Computed values

C₁₁H₁₀Cl₂CuIN₂S₂(100) (space group P1̄), Cl-terminated, with H beneath
functional: r2SCAN+rVV10
calculated energy gap at the surface: 1.67 eV